DFT results

Q: What does HSE06 give for a Se interstitial (Se_{i}) in monoclinic aluminum selenide (Al2Se3) (space group Cc) (remark: further charges may be stable)?
A: The trap level Et − Ev (2-/0) is 1.72 eV and the trap depth Ec − Et (2-/0) is 1.17 eV.

Task: estimate the r2SCAN with HSE06 band edges result for O vacancy in Bi6MgO8(SO4)2 (space group C2) (site 2b at 0 0.28 0.5) (remark: further charges may be stable).
Answer: trap level Et − Ev (0/2+) 2.69 eV and trap depth Ec − Et (0/2+) 1.62 eV

Q: What does r2SCAN with HSE06 band edges give for N on the Se site (N_{Se}) in monoclinic HgCu2GeSeS3 (space group Cm)?
A: The trap level Et − Ev (1-/0) is 0.04 eV and the trap depth Ec − Et (1-/0) is 0.90 eV.

Q: What does r2SCAN with HSE06 band edges give for the Zn vacancy (V_{Zn}) in monoclinic ZnGeAsP (space group Cc) (remark: further charges may be stable)?
A: The trap level Et − Ev (2-/0) is 0.26 eV and the trap depth Ec − Et (2-/0) is 1.35 eV.